First-principles data

* Co13Ga3 [Amm2], (111) surface, ending in Co7Ga over Co6Ga2: r2SCAN E_vac − EF 4.99 eV
* BiGa2AlSe6 [C2/c]: r2SCAN+rVV10 average frequency weighted by the Bi partial VDOS 77 cm^-1, average frequency weighted by the Ga partial VDOS 171 cm^-1, average frequency weighted by the Al partial VDOS 307 cm^-1, average frequency weighted by the Se partial VDOS 139 cm^-1